Calculated properties

| Crystal | Symmetry | Functional | ΔH_mix relative to WCo₂Pt (P4/mmm) and WCo₂Ni (P4/mmm) [meV per atom] |
|---|---|---|---|
| W2Co4NiPt | Cmmm | RPA@r²SCAN | -7.352 |